Task: estimate the rVV10 result for C7H7ClO4 (P-1) (at 0.5 GPa) (remark: without LO-TO splitting).
Answer: top zone-centre optical mode 3439 cm⁻¹

Task: estimate the r2SCAN result for strontium hafnium oxide (SrHfO$_{3}$) (R$\bar{3}$c, rhombohedral).
Answer: CBM effective mass 0.75 m_0

Task: estimate the r²SCAN+rVV10 result for Ge replacing O (Ge$_\text{O}$) (site 2 of 2) in SrNi$_{4}$O$_{8}$ (R$\bar{3}$m, rhombohedral) (1-in-16 replacement) (remark: doubtful: the moment doesn't fit the electron count, so bands are partly filled on this k-mesh).
Answer: net μ$_{spin}$ per cell 5.317 Bohr magnetons and largest atomic spin magnetic moment 1.306 Bohr magnetons

Task: estimate the r2SCAN result for Nd$_{5}$Co$_{19}$B$_{6}$ (P6/mmm, hexagonal).
Answer: intraband plasma frequency 1.78 eV, RMS Fermi velocity 1.75 ×10⁵ m/s, figure of merit ρ$_{0λ}$ 32.7 ×10⁻¹⁶ Ω m², ω$_{p}$,min 1.64 eV, largest principal value of ω$_{p}$ 1.85 eV and resistivity–mean free path product along the best axis 28.4 ×10⁻¹⁶ Ω m²